DFT results

| crystal | space group | case | theory | result |
|---|---|---|---|---|
| tetragonal InO | I4/mmm | - | r2SCAN+U | ρ_calc 5.96 g/cm³ |
| monoclinic Sc6P3TeS2 | C2/m | - | DFT (r2SCAN) | elastic constant C44 87.7 GPa; elastic constant C55 57.6 GPa; elastic constant C66 52.4 GPa; elastic constant C15 18.1 GPa; elastic constant C25 -7.1 GPa; elastic constant C35 -6.4 GPa |
| MgScGaO4 | Imma | Al on Mg's site, in the growth that favours it most | r2SCAN with HSE06 band edges | defect formation enthalpy with the Fermi energy at midgap -0.53 eV |
| hexagonal InAlO3 | P63/mmc | hole-type charge carriers | r2SCAN + SOC | Seebeck coefficient S at T = 600 K and doping concentration 1e+18 cm⁻³ 824 μV K⁻¹; Seebeck coefficient S at T = 600 K and doping concentration 1e+19 cm⁻³ 626 μV K⁻¹; Seebeck coefficient S at T = 600 K and doping concentration 1e+20 cm⁻³ 428 μV K⁻¹; Seebeck coefficient S at T = 600 K and doping concentration 1e+21 cm⁻³ 238 μV K⁻¹ |
| K2Ba5Mg3H18 | R-3m | - | r2SCAN+U ΔSCF, scaled to measurement | estimated energy of the first Ce³⁺ 4f–5d absorption band 2.04 eV |
| tetragonal BaMgSbF | P4/nmm | temp. 300 K | r2SCAN+rVV10 | κ_ph 4.3 W/mK; isotope-pure lattice thermal conductivity (LTC) 4.4 W/mK; lattice thermal conductivity at a grain size of 100 nm 3.0 W/mK; lattice contribution to the thermal diffusivity 2.8 mm²/s; volumetric heat capacity at constant volume 1.53 MJ/(m³ K); heat-capacity-weighted anharmonic linewidth-to-frequency ratio in percent 1.6 |
| rhombohedral NiAgF2 | R-3m | (11-20)-oriented surface, 8.7 Å thick layer | hybrid DFT (HSE06) | largest single-site spin moment (m_max) 1.786 μ_B |
| tetragonal Au5Cu3 | I4mm | - | hybrid DFT (HSE06) | lowest zone-center optical phonon frequency (negative if imaginary) 55.31 cm⁻¹ |